r2SCAN+U predicts that Mn5(PO4)2(P2O7)2 (P2_1/c, #14) has a mean Bader charge (Mn) of 1.88 e, a mean Bader charge (P) of 3.88 e and a mean Bader charge (O) of -1.49 e.

r2SCAN+U gives CrP2O7 (P2_1/c, #14) a mean Bader charge (Cr) of 2.22 e, a mean Bader charge (P) of 3.90 e and a mean Bader charge (O) of -1.43 e.

r²SCAN predicts that Ca2AuGa3Al4 (P-4m2, #115) has a field gradient Vzz (Ca) of 0.62 ×10²¹ V/m², a field gradient's asymmetry (Ca) of 0.96, a quadrupole coupling size (Ca) of 0.614 MHz and a highest NQR line (Ca) of 0.119 MHz.

r2SCAN+DMFT at 600 K with a fixed double counting, paramagnetic predicts that FeIr3 (Pm-3m, #221) has a paramagnet's gap by DMFT of 0.0 eV, a mass enhancement by DMFT of 1.34, an electronic heat capacity coefficient γ by DMFT, per formula unit of 12.8 mJ/(mol K²), a largest instantaneous local moment along one axis by DMFT of 1.99 μB and a paramagnet's largest lasting local moment along one axis by DMFT of 0.68 μB.

r²SCAN predicts that Sr6ScAl(BO3)6 (R-3, #148) has a gap slope with pressure of 32.8 meV/GPa, a calculated gap slope with log volume of -3.20 eV, a calculated least direct gap slope with log volume of -3.41 eV and a hydrostatic bulk modulus of 97.5 GPa.

r²SCAN predicts that Ca2NiCu3Sn4 (P-4m2) has a unscreened plasma energy of free electrons of 5.37 eV, a least unscreened plasma energy over polarisations of 3.52 eV, a lowest plasmon of 12.98 eV, a plasmonic quality −ε1/ε2 at 633 nm of 0.73, a sunlight absorbed by an opaque piece of 36 % and a daylight through a 10 nm film of 41 %.

r²SCAN gives SrCo3P2 (C2/m, #12) a mean Bader charge (Sr) of 1.35 e, a mean Bader charge (Co) of 0.08 e and a mean Bader charge (P) of -0.80 e.

r²SCAN predicts that YBiO3 (C2/c, #15) has an elastic constant (C44) of 39.0 GPa, an elastic constant (C55) of 47.8 GPa, an elastic constant (C66) of 34.2 GPa, an elastic constant (C15) of 5.1 GPa, an elastic constant (C25) of 8.6 GPa and an elastic constant (C35) of -1.4 GPa.